Computed values

compound & symmetry & case & method & remark & result \\
\hline
SnP4 & P21/c & electrons & r2SCAN + spin-orbit coupling & The undoped crystal's own electrons and holes change the coefficient by 10 μV/K or more up to 10²¹ per cm³ at 300 K, up to 10²¹ at 600 K and up to 10²¹ at 900 K, and the second set's often at heavier doping and lower temperature too. Those values hang on the overlap, and on giving electrons and holes the same relaxation time. r2SCAN can close a real gap. HSE06 gives these bands no gap & absolute Seebeck coefficient S(T = 900 K) at doping level N = 1e+18 cm⁻³ -7 μV/K; absolute Seebeck coefficient S(T = 900 K) at doping level N = 1e+19 cm⁻³ -7 μV/K; absolute Seebeck coefficient S(T = 900 K) at doping level N = 1e+20 cm⁻³ -15 μV/K; absolute Seebeck coefficient S(T = 900 K) at doping level N = 1e+21 cm⁻³ -59 μV/K \\
Ca₂NdN₂Cl & P3̄m1 & - & vdW-DF-cx & 4f moments left out & net magnetic moment μ 0.00 μ_B/atom \\
monoclinic Ba₂CoSi₂O₇ & - & - & r2SCAN+U & - & bulk modulus B 83 GPa \\
La₂CuAg₃ & Pmm2 & - & r2SCAN & - & elastic shear modulus 15.3 GPa; Young's modulus E 42.5 GPa; Poisson's ratio 0.39; calculated density 7.71 g cm⁻³; hydrostatic bulk modulus 57.4 GPa; elastic anisotropy (universal index) 0.69 \\
CuScSb2S5 & Cmc21 & Sc on Sb's site, site 4a at 0 0.35 0.78 & r2SCAN+rVV10 with HSE06 band edges & - & (0/-2) defect level above the top of the valence band 1.56 eV; (0/-2) defect level below the bottom of the conduction band 0.02 eV \\
Cs8Fe2O7 & P21/c & - & r2SCAN+U shifted to the HSE06 gap & - & direct absorption onset at α = 1 μm⁻¹ 3.23 eV; calculated absorption onset energy minus bandgap 0.21 eV; direct absorption onset at α = 10 μm⁻¹ 4.20 eV; direct-transition absorption coefficient α(589 nm) 0.00 per μm; ideal solar cell efficiency for a 0.5 μm thick absorber with direct absorption only 2.5 % \\
Ca₂LaAl₉ & R3̄m & - & r2SCAN & - & per-atom electron population of the occupied La(5d) states 2.4; La 5d-band center vs. EF (occupied states) -2.15 eV; per-atom electron population of the occupied La(4f) states 0.2; La 4f-band center vs. EF (occupied states) -1.38 eV; per-atom electron population of the occupied Al(3p) states 2.3; Al 3p-band center vs. EF (occupied states) -3.30 eV \\
BaGaH₅ & P2₁ & n-type carriers & r2SCAN + spin-orbit coupling & - & absolute Seebeck coefficient S(T = 600 K) at doping level N = 1e+18 cm⁻³ -601 μV/K; absolute Seebeck coefficient S(T = 600 K) at doping level N = 1e+19 cm⁻³ -404 μV/K; absolute Seebeck coefficient S(T = 600 K) at doping level N = 1e+20 cm⁻³ -211 μV/K; absolute Seebeck coefficient S(T = 600 K) at doping level N = 1e+21 cm⁻³ -58 μV/K \\